First-principles data

formula, space group, functional, result
titanium chromium iron silicide Ti6CrFe14Si7, "R-3, No. 148", DFT (r2SCAN), volume of the conventional unit cell (hexagonal axes) 937.4 Å³; number of formula units Z 3
NaPbTiBiO6, "F-43m, No. 216", WC, volume of the conventional unit cell (Z = 4) 519.8 Å³